DFT results

According to SCAN, fluorite-type MgH₂ (remark: doubtful: it includes the strain energy of another functional's geometry) has an energy relative to the rutile structure of 110.4 meV/atom.